Calculated properties

At the r2SCAN meta-GGA level, cubic RbMgF3 shows a Cv (T = 50 K) of 18.5 J/(mol K), a Cv (T = 100 K) of 53.5 J/(mol K), a Cv (T = 200 K) of 94.0 J/(mol K), a Cv (T = 298 K) of 109.0 J/(mol K), a Cv (T = 600 K) of 120.5 J/(mol K) and a Cv (T = 1000 K) of 123.0 J/(mol K). At the r2SCAN meta-GGA level, Sr2PdAl2 in No. 15 shows an energy above the convex hull of 37 meV per atom, a cohesion energy of 3.47 eV/atom, a density of states at the Fermi level of 0.48 per eV per atom, a band-structure Sommerfeld coefficient γ_band of 5.70 mJ/(mol K²) and a crystal density of 4.11 g/cc. At the DFT (PBEsol) level, BeCu2SiS4 in No. 121 shows a lowest optical phonon frequency at Γ (imaginary shown as negative) of 105.4 cm^-1, an orientation-averaged linear thermal expansion coefficient αL(300 K) of 6.989 ppm/°C, an average Grüneisen parameter at 300 K of 0.949, a CP(T = 300 K) of 168.40 J/(mol K) and a S_298.15 of 193.92 J/(mol K). According to PET-OMAD-S (machine-learned potential), ordered In0.5Al0.5P0.5As0.5 in No. 25 has a lowest optical phonon frequency at Γ (imaginary shown as negative) of 73.40 cm^-1, an orientation-averaged linear thermal expansion coefficient αL(300 K) of 3.768 ppm/°C, an average Grüneisen parameter at 300 K of 0.488, a CP(T = 300 K) of 44.90 J/(mol K) and a S_298.15 of 61.14 J/(mol K). According to r2SCAN, harmonic, at constant volume, Ta4H3 in No. 220 has a molar heat capacity at constant volume at 298 K (harmonic, r²SCAN) of 101.5 J/(mol K). At the PBEsol+DMFT level, Ni4Cu3 in I4/mmm (on the lattice of Zn4Cu3) shows an electronic heat capacity coefficient of 70.14 mJ/(mol K²). At the r2SCAN+rVV10 level, Y4BiAs2Te in No. 10 shows an energy above the convex hull of 15 meV per atom, a cohesion energy of 5.20 eV/atom, a density of states at the Fermi level of 0.26 per eV per atom, a band-structure Sommerfeld coefficient γ_band of 4.88 mJ/(mol K²), a crystal density of 6.45 g/cc and a spin-orbit-corrected formation energy per atom of -1.622 eV/atom. According to r2SCAN meta-GGA, ScPd4Sn in C2/m has an energy above the convex hull of 57 meV per atom, a cohesion energy of 4.65 eV/atom, a density of states at the Fermi level of 0.44 per eV per atom, a band-structure Sommerfeld coefficient γ_band of 6.24 mJ/(mol K²), a crystal density of 9.89 g/cc and a spin-orbit-corrected formation energy per atom of -0.696 eV/atom.